Calculated properties

C$_{10}$H$_{16}$O$_{10}$Zn (space group P-1), mobile holes (h⁺) by HSE06 + SOC (remark: The holes are so heavy that they may hop rather than move in bands, which the calculation assumes) -> (PF/τ)_max (300 K) 4.8 ×10¹⁰ W/(m K² s), (PF/τ)_max (600 K) 6.2 ×10¹⁰ W/(m K² s), (PF/τ)_max (900 K) 5.7 ×10¹⁰ W/(m K² s)
C16H16N2O10Zn (space group P1), electrons by HSE06 + SOC -> (PF/τ)_max (300 K) 4.8 ×10¹⁰ W/(m K² s), (PF/τ)_max (600 K) 6.2 ×10¹⁰ W/(m K² s), (PF/τ)_max (900 K) 5.5 ×10¹⁰ W/(m K² s)
α-PbO2-type tin(IV) oxide (space group Pbcn), conduction electrons by r2SCAN + SOC -> (PF/τ)_max (300 K) 1.9 ×10¹⁰ W/(m K² s), (PF/τ)_max (600 K) 5.2 ×10¹⁰ W/(m K² s), (PF/τ)_max (900 K) 9.4 ×10¹⁰ W/(m K² s)
Cl$_2$Cs$_2$H$_6$O$_6$Te (space group P2$_1$/c), mobile holes (h⁺) by r2SCAN + SOC (remark: The holes are so heavy that they may hop rather than move in bands, which the calculation assumes) -> (PF/τ)_max (300 K) 4.0 ×10¹⁰ W/(m K² s), (PF/τ)_max (600 K) 3.5 ×10¹⁰ W/(m K² s), (PF/τ)_max (900 K) 3.0 ×10¹⁰ W/(m K² s)
Br$_4$Cs$_2$I$_2$Pd (space group I4/mmm), conduction electrons by r2SCAN + SOC (remark: The undoped crystal's own electrons and holes change the coefficient by 10 μV/K or more up to 10¹⁸ per cm³ at 600 K and up to 10¹⁹ at 900 K, and the second set's often at heavier doping and lower temperature too. Those values hang on the gap, and on giving electrons and holes the same relaxation time. r2SCAN usually makes a gap too narrow. HSE06 gives these bands a gap of 1.02 eV) -> maximum PF/τ at 300 K with a Seebeck coefficient of at least 100 μV/K in magnitude 12 ×10¹⁰ W/(m K² s)
As$_2$SrZn$_2$ (space group P-3m1), mobile holes (h⁺) by HSE06 + SOC -> (PF/τ)_max (300 K) 4.1 ×10¹⁰ W/(m K² s), (PF/τ)_max (600 K) 14 ×10¹⁰ W/(m K² s), (PF/τ)_max (900 K) 29 ×10¹⁰ W/(m K² s)
Cu2HgSiSe2S2 (space group Fmm2), electrons by r2SCAN + SOC (remark: The undoped crystal's own electrons and holes change the coefficient by 10 μV/K or more up to 10¹⁸ per cm³ at 600 K and up to 10¹⁹ at 900 K, and the second set's often at heavier doping and lower temperature too. Those values hang on the gap, and on giving electrons and holes the same relaxation time. r2SCAN usually makes a gap too narrow. HSE06 gives these bands a gap of 1.30 eV) -> maximum PF/τ at 300 K with a Seebeck coefficient of at least 100 μV/K in magnitude 1.5 ×10¹⁰ W/(m K² s), maximum PF/τ at 600 K with a Seebeck coefficient of at least 100 μV/K in magnitude 13 ×10¹⁰ W/(m K² s)
Mg3Cu2Zn2P4 (space group P-3m1), electrons by HSE06 + SOC -> (PF/τ)_max (300 K) 11 ×10¹⁰ W/(m K² s), (PF/τ)_max (600 K) 25 ×10¹⁰ W/(m K² s), (PF/τ)_max (900 K) 44 ×10¹⁰ W/(m K² s)
Ge$_2$O$_7$Ta$_2$ (space group Cmc2$_1$), conduction electrons by r2SCAN + SOC -> (PF/τ)_max (300 K) 4.9 ×10¹⁰ W/(m K² s), (PF/τ)_max (600 K) 11 ×10¹⁰ W/(m K² s), (PF/τ)_max (900 K) 19 ×10¹⁰ W/(m K² s)
CuLaO$_8$W$_2$ (space group P-1), mobile holes (h⁺) by HSE06 + SOC -> (PF/τ)_max (300 K) 7.8 ×10¹⁰ W/(m K² s), (PF/τ)_max (600 K) 11 ×10¹⁰ W/(m K² s), (PF/τ)_max (900 K) 11 ×10¹⁰ W/(m K² s)
zircon-type terbium orthoarsenate, mobile holes (h⁺) by r2SCAN + SOC -> (PF/τ)_max (300 K) 30 ×10¹⁰ W/(m K² s), (PF/τ)_max (600 K) 53 ×10¹⁰ W/(m K² s), (PF/τ)_max (900 K) 60 ×10¹⁰ W/(m K² s)
AsCdGeP (space group Cc), conduction electrons by r2SCAN + SOC (remark: The undoped crystal's own electrons and holes change the coefficient by 10 μV/K or more up to 10¹⁸ per cm³ at 900 K, and the second set's often at heavier doping and lower temperature too. Those values hang on the gap, and on giving electrons and holes the same relaxation time. r2SCAN usually makes a gap too narrow. HSE06 gives these bands a gap of 1.06 eV) -> (PF/τ)_max (300 K) 1.4 ×10¹⁰ W/(m K² s), (PF/τ)_max (600 K) 11 ×10¹⁰ W/(m K² s), (PF/τ)_max (900 K) 33 ×10¹⁰ W/(m K² s)
CuInSSe (space group I2$_1$2$_1$2$_1$), conduction electrons by HSE06 + SOC -> (PF/τ)_max (300 K) 1.3 ×10¹⁰ W/(m K² s), (PF/τ)_max (600 K) 3.6 ×10¹⁰ W/(m K² s), (PF/τ)_max (900 K) 6.5 ×10¹⁰ W/(m K² s)
ordered AgIn$_{0.5}$Al$_{0.5}$O$_2$ (space group P-3m1), conduction electrons by r2SCAN + SOC (remark: The undoped crystal's own electrons and holes change the coefficient by 10 μV/K or more up to 10¹⁸ per cm³ at 900 K, and the second set's often at heavier doping and lower temperature too. Those values hang on the gap, and on giving electrons and holes the same relaxation time. r2SCAN usually makes a gap too narrow. HSE06 gives these bands a gap of 2.03 eV) -> (PF/τ)_max (300 K) 2.6 ×10¹⁰ W/(m K² s), (PF/τ)_max (600 K) 7.1 ×10¹⁰ W/(m K² s), (PF/τ)_max (900 K) 12 ×10¹⁰ W/(m K² s)
scheelite-type scandium orthovanadate, conduction electrons by r2SCAN + SOC -> (PF/τ)_max (300 K) 23 ×10¹⁰ W/(m K² s), (PF/τ)_max (600 K) 35 ×10¹⁰ W/(m K² s), (PF/τ)_max (900 K) 36 ×10¹⁰ W/(m K² s)
Ca4BiSbO (space group I4mm), electrons by HSE06 + SOC -> (PF/τ)_max (300 K) 4.3 ×10¹⁰ W/(m K² s), (PF/τ)_max (600 K) 15 ×10¹⁰ W/(m K² s), (PF/τ)_max (900 K) 30 ×10¹⁰ W/(m K² s)
hafnium(IV) selenide (space group R-3m), mobile holes (h⁺) by r2SCAN + SOC (remark: The undoped crystal's own electrons and holes change the coefficient by 10 μV/K or more up to 10¹⁸ per cm³ at 600 K and up to 10¹⁹ at 900 K, and the second set's often at heavier doping and lower temperature too. Those values hang on the gap, and on giving electrons and holes the same relaxation time. r2SCAN usually makes a gap too narrow. HSE06 gives these bands a gap of 0.83 eV) -> maximum PF/τ at 300 K with a Seebeck coefficient of at least 100 μV/K in magnitude 5.5 ×10¹⁰ W/(m K² s)
CrLiO$_4$Rb (space group P31c), conduction electrons by r2SCAN + SOC (remark: The electrons are so heavy that they may hop rather than move in bands, which the calculation assumes) -> (PF/τ)_max (300 K) 11 ×10¹⁰ W/(m K² s), (PF/τ)_max (600 K) 10 ×10¹⁰ W/(m K² s), (PF/τ)_max (900 K) 8.4 ×10¹⁰ W/(m K² s)
AgLaSSe (space group R-3m), mobile holes (h⁺) by HSE06 + SOC -> (PF/τ)_max (300 K) 11 ×10¹⁰ W/(m K² s), (PF/τ)_max (600 K) 30 ×10¹⁰ W/(m K² s), (PF/τ)_max (900 K) 49 ×10¹⁰ W/(m K² s)
As$_2$Ni$_4$Sb$_2$Zr$_3$ (space group I-42m), conduction electrons by r2SCAN + SOC (remark: The undoped crystal's own electrons and holes change the coefficient by 10 μV/K or more up to 10¹⁸ per cm³ at 600 K and up to 10¹⁹ at 900 K, and the second set's often at heavier doping and lower temperature too. Those values hang on the gap, and on giving electrons and holes the same relaxation time. r2SCAN usually makes a gap too narrow. HSE06 gives these bands a gap of 0.75 eV) -> maximum PF/τ at 300 K with a Seebeck coefficient of at least 100 μV/K in magnitude 13 ×10¹⁰ W/(m K² s)
Au$_2$O$_7$Se$_2$ (space group Pba2), conduction electrons by HSE06 + SOC -> (PF/τ)_max (300 K) 4.4 ×10¹⁰ W/(m K² s), (PF/τ)_max (600 K) 13 ×10¹⁰ W/(m K² s), (PF/τ)_max (900 K) 20 ×10¹⁰ W/(m K² s)
Mg$_4$N$_{12}$P$_6$Se (space group I-43m), conduction electrons by r2SCAN + SOC -> maximum PF/τ at 900 K with a Seebeck coefficient of at least 100 μV/K in magnitude 13 ×10¹⁰ W/(m K² s)
KAlF4 (space group P4/mmm), holes by r2SCAN + SOC (remark: The holes are so heavy that they may hop rather than move in bands, which the calculation assumes) -> (PF/τ)_max (300 K) 22 ×10¹⁰ W/(m K² s), (PF/τ)_max (600 K) 32 ×10¹⁰ W/(m K² s), (PF/τ)_max (900 K) 34 ×10¹⁰ W/(m K² s)
diarsenic triselenide (space group P-3m1), conduction electrons by r2SCAN + SOC (remark: The undoped crystal's own electrons and holes change the coefficient by 10 μV/K or more up to 10¹⁸ per cm³ at 600 K and up to 10¹⁹ at 900 K, and the second set's often at heavier doping and lower temperature too. Those values hang on the gap, and on giving electrons and holes the same relaxation time. r2SCAN usually makes a gap too narrow. HSE06 gives these bands a gap of 0.83 eV) -> (PF/τ)_max (300 K) 12 ×10¹⁰ W/(m K² s)